Computed values

When Na2PrSmSe4 in P2/m is calculated with r²SCAN+rVV10 shifted to the HSE06 gap (remark: 4f levels left out), the calculated absorption edge offset above Eg is 0.73 eV, the direct optical absorption onset E_onset at 10 μm⁻¹ is 3.31 eV, the direct contribution to the absorption coefficient at 589 nm is 0.00 per μm and the ideal solar cell efficiency for a 0.5 μm thick absorber with direct absorption only is 2.3 %.
When MgSn2Te3 in Fddd is calculated with r²SCAN+rVV10 shifted to the HSE06 gap, the calculated absorption edge offset above Eg is 0.38 eV, the direct optical absorption onset E_onset at 10 μm⁻¹ is 1.38 eV, the direct contribution to the absorption coefficient at 589 nm is 78 per μm and the ideal solar cell efficiency for a 0.5 μm thick absorber with direct absorption only is 17.6 %.
When the strontium indium titanium fluoride SrIn2TiF8 in No. 10 is calculated with r²SCAN+U+rVV10 shifted to the HSE06 gap, the calculated absorption edge offset above Eg is 0.29 eV, the direct optical absorption onset E_onset at 10 μm⁻¹ is 3.29 eV, the direct contribution to the absorption coefficient at 589 nm is 0.00 per μm and the ideal solar cell efficiency for a 0.5 μm thick absorber with direct absorption only is 15.5 %.
When the sodium lanthanum scandium selenide Na4LaSc3Se8 in No. 166 is calculated with r²SCAN shifted to the HSE06 gap, the calculated absorption edge offset above Eg is 0.68 eV, the direct optical absorption onset E_onset at 10 μm⁻¹ is 3.13 eV, the direct contribution to the absorption coefficient at 589 nm is 0.00 per μm and the ideal solar cell efficiency for a 0.5 μm thick absorber with direct absorption only is 4.0 %.
When RbAg2AsS4 in I222 is calculated with r²SCAN+rVV10 shifted to the HSE06 gap, the calculated absorption edge offset above Eg is 1.02 eV, the direct optical absorption onset E_onset at 10 μm⁻¹ is 3.07 eV, the direct contribution to the absorption coefficient at 589 nm is 0.095 per μm and the ideal solar cell efficiency for a 0.5 μm thick absorber with direct absorption only is 7.7 %.
When FeGa3 in P42/mnm is calculated with r²SCAN shifted to the HSE06 gap, the calculated absorption edge offset above Eg is 0.62 eV, the direct optical absorption onset E_onset at 10 μm⁻¹ is 1.68 eV, the direct contribution to the absorption coefficient at 589 nm is 21 per μm and the ideal solar cell efficiency for a 0.5 μm thick absorber with direct absorption only is 15.9 %.
We ran r²SCAN shifted to the HSE06 gap + SOC on the calcium lead sulfide CaPb4S5 in No. 71 and found that its calculated absorption edge offset above Eg is 0.09 eV, its direct optical absorption onset E_onset at 10 μm⁻¹ is 1.79 eV, its direct contribution to the absorption coefficient at 589 nm is 25 per μm and its ideal solar cell efficiency for a 0.5 μm thick absorber with direct absorption only is 24.5 %.
We ran r²SCAN+rVV10 shifted to the HSE06 gap on the indium tin telluride In6SnTe10 in No. 5 and found that its calculated absorption edge offset above Eg is 0.30 eV, its direct optical absorption onset E_onset at 10 μm⁻¹ is 2.27 eV, its direct contribution to the absorption coefficient at 589 nm is 6.7 per μm and its ideal solar cell efficiency for a 0.5 μm thick absorber with direct absorption only is 23.3 %.